formula & symmetry & functional & result \\
\hline
CaZn$_{2}$O$_{3}$ & Immm & MACE-MPA-0 (machine-learned potential) & unit cell volume 144.1 Å³; number of atoms in the cell 12; volume per atom 12.01 Å³ \\
MgGa$_{2}$GeN$_{4}$ & I$\bar{4}$2m & HSE06 & unit cell volume (Z = 2) 184.2 Å³ \\
C14H6CuN7 & C2221 & r²SCAN+rVV10 & unit cell volume 1455 Å³; number of formula units Z 4 \\
NaC3O3N3H3Cl & P63/mmc & r2SCAN & unit cell volume 324.0 Å³; number of atoms in the cell 28 \\